1. BaSr2CaSb2O [I4mm]: r²SCAN+rVV10 and r²SCAN maximum squared thickness-shear coupling factor 10.9 %, maximum effective transverse piezoelectric coefficient e31,f 0.74 C m⁻², maximum piezoelectric energy-harvesting figure of merit (FOM) 3.5 GPa
2. In2TeSe2 [I41md]: r²SCAN+rVV10 and r²SCAN maximum squared thickness-shear coupling factor 1.9 %, maximum effective transverse piezoelectric coefficient e31,f 0.17 C m⁻², maximum piezoelectric energy-harvesting figure of merit (FOM) 0.4 GPa
3. Cu4Ga3AlSe8 [P1]: r2SCAN meta-GGA maximum squared thickness-shear coupling factor 0.0 %, maximum effective transverse piezoelectric coefficient e31,f 0.02 C m⁻², maximum piezoelectric energy-harvesting figure of merit (FOM) 0.01 GPa
4. Cu4MnSi2S7 [C2]: r²SCAN and PBEsol+U maximum squared thickness-shear coupling factor 0.5 %, maximum effective transverse piezoelectric coefficient e31,f 0.18 C m⁻², maximum piezoelectric energy-harvesting figure of merit (FOM) 0.36 GPa
5. MgBeSn2As4 [I-4]: r²SCAN+rVV10 and r²SCAN maximum squared thickness-shear coupling factor 0.0 %, maximum effective transverse piezoelectric coefficient e31,f 0.07 C m⁻², maximum piezoelectric energy-harvesting figure of merit (FOM) 0 GPa
6. MgCdZn2Te4 [I-42m]: r²SCAN+rVV10 and r²SCAN maximum squared thickness-shear coupling factor 0.1 %, maximum effective transverse piezoelectric coefficient e31,f 0.05 C m⁻², maximum piezoelectric energy-harvesting figure of merit (FOM) 0 GPa
7. HgZnSe2 [Pna21]: r²SCAN+rVV10 and r²SCAN maximum squared thickness-shear coupling factor 1.6 %, maximum effective transverse piezoelectric coefficient e31,f 0.35 C m⁻², maximum piezoelectric energy-harvesting figure of merit (FOM) 0.9 GPa
8. SiS [Cmc21]: r²SCAN+rVV10 and r²SCAN maximum squared thickness-shear coupling factor 0.7 %, maximum effective transverse piezoelectric coefficient e31,f 0.08 C m⁻², maximum piezoelectric energy-harvesting figure of merit (FOM) 0.1 GPa
9. BaSr2Mn2Si4O14 [C2]: r²SCAN+U and HSE06 maximum squared thickness-shear coupling factor 12.7 %, maximum effective transverse piezoelectric coefficient e31,f 0.94 C m⁻², maximum piezoelectric energy-harvesting figure of merit (FOM) 10.6 GPa
10. Ag2HgSiTeS3 [Cm]: r²SCAN+rVV10 and r²SCAN maximum squared thickness-shear coupling factor 8.8 %, maximum effective transverse piezoelectric coefficient e31,f 0.67 C m⁻², maximum piezoelectric energy-harvesting figure of merit (FOM) 3.1 GPa
11. Nb2RuPdSn2 [I-42d]: r2SCAN meta-GGA maximum squared thickness-shear coupling factor 4.4 %, maximum effective transverse piezoelectric coefficient e31,f 1.19 C m⁻², maximum piezoelectric energy-harvesting figure of merit (FOM) 4.4 GPa
12. CrTa3(PO4)6 [R3]: r²SCAN+U and HSE06 maximum squared thickness-shear coupling factor 0.2 %, maximum effective transverse piezoelectric coefficient e31,f 0.12 C m⁻², maximum piezoelectric energy-harvesting figure of merit (FOM) 0.17 GPa
13. ScGeNbO6 [P42nm]: r2SCAN meta-GGA maximum squared thickness-shear coupling factor 3.7 %, maximum effective transverse piezoelectric coefficient e31,f 1.17 C m⁻², maximum piezoelectric energy-harvesting figure of merit (FOM) 5.2 GPa
14. Ca2CdAs2 [Cmc21]: r²SCAN+rVV10 and r²SCAN maximum squared thickness-shear coupling factor 12.5 %, maximum effective transverse piezoelectric coefficient e31,f 1.10 C m⁻², maximum piezoelectric energy-harvesting figure of merit (FOM) 7.0 GPa